Task: estimate the r²SCAN result for Sc4Ni2RhZn (space group R-3m).
Answer: shear modulus 49.4 GPa, Young's modulus 129 GPa, Poisson ratio 0.31, density 5.83 g/cm³, hydrostatic bulk modulus 112 GPa and universal anisotropy index 0.01

Task: estimate the r²SCAN result for Cs3Pm(PO4)2 (space group P-3m1).
Answer: nearest neighbours (P–O) 1.52 Å, nearest neighbours (Pm–O) 2.34 Å and nearest neighbours (Cs–O) 2.92 Å

Task: estimate the r²SCAN result for rhombohedral Sc₃Hf₄TiN₈ (space group R3̄m, rhombohedral).
Answer: interband ε2 (3 eV) 2.1 and interband ε2 (5 eV) 5.5

Task: estimate the r²SCAN result for tetragonal Ag₄Zn₄Ga (space group I4/mmm, tetragonal).
Answer: permittivity at 633 nm (ε1) -22 and permittivity at 633 nm (ε2) 17

Q: What does r2SCAN+D3(BJ) give for trigonal Cs₂LiInF₆ (space group P3̄m1, trigonal) (remark: without LO-TO splitting)?
A: The top optical phonon is 529 cm⁻¹.

Q: What does HSE give for glaserite-type K₃YV₂O₈?
A: The computed band gap is 4.98 eV.

Task: estimate the r²SCAN result for tetragonal Ni₂TaIn (space group P4/mmm, tetragonal).
Answer: electrons per atom (filled shells, In 5p) 2.5 and band centre from the Fermi level (filled shells, In 5p) -4.00 eV

Task: estimate the r2SCAN with HSE06 band edges result for a V_{Ca} center in tetragonal CaMg₃SiN₄ (space group I4₁/a, tetragonal) (remark: further charges may be stable).
Answer: zero phonon line (electron capture at charge -1) 2.56 eV, relaxation energy (electron capture at charge -1) 0.53 eV, mean phonon energy (electron capture at charge -1) 73 meV, lower bound on the Huang Rhys factor (electron capture at charge -1) 7.3, classical barrier to nonradiative capture (electron capture at charge -1) 1.95 eV and emission peak if radiative (electron capture at charge -1) 2.03 eV

Q: What does r2SCAN+rVV10 give for C20H8Br2O2 (space group P21/c)?
A: The energy above hull is 255 meV/atom, the cohesive energy is 5.70 eV/atom and the density is 2.07 g/cm³.

Task: estimate the MACE-MPA-0 (machine-learned potential) result for trigonal V₄In₂CN (space group P3̄m1, trigonal).
Answer: elastic constant C44 45.25 GPa, Poisson's ratio (Hill average) 0.303, longitudinal speed of sound in a polycrystal 5.566 km/s, transverse speed of sound in a polycrystal 2.957 km/s and elastic Debye temperature 415.8 K

Task: estimate the r2SCAN+rVV10 result for cubic RbAg₇Br₁₂ (space group Im3̄, cubic).
Answer: states at the Fermi level 0.82 per eV per atom

Task: estimate the r2SCAN+rVV10 with HSE06 band edges result for a V_{C} center in orthorhombic C₄H₇ClN₂Na₂O₄S (space group Imma, orthorhombic) (8h site at (0, 0.18, 0.28)).
Answer: zero phonon line (electron capture at charge 0) 2.32 eV and relaxation energy (electron capture at charge 0) 1.87 eV

Task: estimate the r²SCAN result for CrP2 (space group C2/m).
Answer: reflectance (450 nm) 48 %, reflectance (550 nm) 47 %, reflectance (633 nm) 45 % and reflectance (650 nm) 45 %

Task: estimate the r2SCAN+U result for monoclinic Sr₃Co₃O₈ (space group Cm, monoclinic).
Answer: nearest neighbours (Co–O) 1.76 Å and nearest neighbours (Sr–O) 2.55 Å

Task: estimate the r²SCAN result for HfZrPd2 (space group P4/mmm).
Answer: absorption of a small sphere in water (400 to 700 nm) 32 μm²/μm³ and absorption of a small sphere in water (700 to 1350 nm) 4.5 μm²/μm³

Q: What does r²SCAN give for triclinic Li₂CdW₂O₈ (space group P1̄, triclinic)?
A: The field gradient Vzz (W) is 26.7 ×10²¹ V/m² and the field gradient's asymmetry (W) is 0.52.

Task: estimate the r²SCAN result for a V_{N}⁰ center (next to 1 Al and 5 Sc) in tetragonal Sc₄AlN₅ (space group I4/m, tetragonal) (30-site supercell).
Answer: mean outward shift of the defect site's first shell of neighbours 0.073 Å and largest shift of a host atom 0.113 Å

Q: What does GGA-PBEsol give for MgCdSe2 (space group I-42d)?
A: The shear modulus (Hill average) is 15.01 GPa, the Young's modulus (Hill average) is 40.92 GPa, the elastic constant C11 is 60.70 GPa, the elastic constant C12 is 43.96 GPa and the elastic constant C13 is 44.20 GPa.

Q: What does r2SCAN+rVV10 shifted to the HSE06 gap give for orthorhombic CsCdPuSe₃ (space group Cmcm, orthorhombic)?
A: The refractive index at 589 nm (along a) is 2.41, the refractive index at 589 nm (along b) is 2.20 and the refractive index at 589 nm (along c) is 2.38.

Task: estimate the r²SCAN result for cubic UGa₃ (space group Pm3̄m, cubic).
Answer: sizes of spin moments (with spin-orbit coupling, U) 2.09 μB

Task: estimate the r2SCAN+rVV10 with HSE06 band edges result for SrSb₂O₆(101̄2) covered by Cu₂ZnSnS₄(100).
Answer: valence offset (film less substrate) 2.82 eV and conduction offset (film less substrate) -0.71 eV

Q: What does BLYP give for tetragonal AuCu₂VSe₄ (space group P4̄2m, tetragonal)?
A: The lowest optical phonon at the zone centre (negative if imaginary) is 37.03 cm⁻¹.

Task: estimate the r²SCAN result for orthorhombic CoRu₅Ir₆ (space group Immm, orthorhombic).
Answer: states at the Fermi level per eV per atom of its element (Co 3d) 1.28, states at the Fermi level per eV per atom of its element (Ru 4d) 0.95 and states at the Fermi level per eV per atom of its element (Ir 5d) 0.65

Q: What does r²SCAN give for Ag2VO2(PO4) (space group C2/m)?
A: The hole mass (at 13° from the normal to the bc plane) is 4.9 m_e, the hole mass (along b) is 6.0 m_e and the hole mass (at 13° from c) is 10 m_e.

Q: What does r2SCAN+U give for monoclinic EuFe₂(SeO₃)₄ (space group P2/m, monoclinic)?
A: The nearest neighbours (Se–O) is 1.68 Å, the nearest neighbours (Fe–O) is 1.97 Å and the nearest neighbours (Eu–O) is 2.50 Å.

Task: estimate the GGA-PBEsol result for the tetragonal SrAu₂Zn₂(100) surface (space group P4/nmm, tetragonal) (9.0 Å thick).
Answer: surface energy 0.84 J/m²

Task: estimate the r2SCAN+rVV10 result for rhombohedral SrBiF₆ (space group R3̄m, rhombohedral).
Answer: states at the Fermi level per eV per atom of its element (Sr 4d) 0.018, states at the Fermi level per eV per atom of its element (Bi 6s) 0.37, states at the Fermi level per eV per atom of its element (Bi 6p) 0.003 and states at the Fermi level per eV per atom of its element (F 2p) 0.13

Task: estimate the r2SCAN+rVV10 with HSE06 band edges result for Fm-3m CaSe(100) on P63/mmc Na3P(0001).
Answer: valence offset (film less substrate) -0.982 eV and conduction offset (film less substrate) 0.706 eV

Q: What does r2SCAN with HSE06 band edges give for a Laᵢ center in triclinic La₄Zr₃O₁₂ (space group P1, triclinic)?
A: The transition level above valence band (+3/+2) is 4.12 eV, the transition level below conduction band (+3/+2) is 1.35 eV, the transition level above valence band (+2/+1) is 4.36 eV and the transition level below conduction band (+2/+1) is 1.11 eV.

Q: What does r2SCAN+rVV10 give for monoclinic C₅H₁₂GaN (space group P2₁/c, monoclinic)?
A: The energy above hull is 144 meV/atom, the cohesive energy is 4.05 eV/atom and the density is 1.59 g/cm³.

Q: What does r2SCAN+rVV10 and r2SCAN give for orthorhombic IO₂F (space group P2₁2₁2₁, orthorhombic) (remark: signs depend on the cell's orientation)?
A: The piezoelectric strain coefficient (d14) is 24.6 pC/N, the piezoelectric strain coefficient (d25) is 35.5 pC/N and the piezoelectric strain coefficient (d36) is 33.8 pC/N.

Task: estimate the r²SCAN result for monoclinic W₃GaAl₃Ge₂ (space group C2, monoclinic).
Answer: quadrupole coupling size (Ge) 31.5 MHz and highest NQR line (Ge) 5.24 MHz